DFT results

With Boltzmann equation in PET-OMat, on a structure that the potential relaxed and DFT didn't, we obtain for Mg2O3V (No. 164) (temperature: 300) an isotropic average of the lattice thermal conductivity κ_l at 300 K from MLP-based BTE calculations of 20.74 W/m-K, a κ_L along the highest-κ_L direction (BTE, MLIP, 300 K) of 22.22 W/m-K, a lowest principal lattice thermal conductivity (LTC) at 300 K from a phonon BTE calculation with a machine learning potential (MLP) of 17.78 W/m-K, a ratio of largest to smallest principal lattice thermal conductivity at 300 K from the phonon Boltzmann equation with a machine-learnt potential of 1.25, an average isotopically pure lattice thermal conductivity at 300 K (BTE, machine-learning potential) of 21.79 W/m-K and an average fractional linewidth Γ/ω at T = 300 K from the phonon BTE with an ML potential of 0.99 %.
With Boltzmann equation in PET-MAD, on a structure that the potential relaxed and DFT didn't, we obtain for CsNaGa2Sb8 (Pmn21) (temperature: 300) an isotropic average of the lattice thermal conductivity κ_l at 300 K from MLP-based BTE calculations of 0.31 W/m-K, a κ_L along the highest-κ_L direction (BTE, MLIP, 300 K) of 0.52 W/m-K, a lowest principal lattice thermal conductivity (LTC) at 300 K from a phonon BTE calculation with a machine learning potential (MLP) of 0.20 W/m-K, a ratio of largest to smallest principal lattice thermal conductivity at 300 K from the phonon Boltzmann equation with a machine-learnt potential of 2.53, an average isotopically pure lattice thermal conductivity at 300 K (BTE, machine-learning potential) of 0.31 W/m-K and an average fractional linewidth Γ/ω at T = 300 K from the phonon BTE with an ML potential of 7.87 %.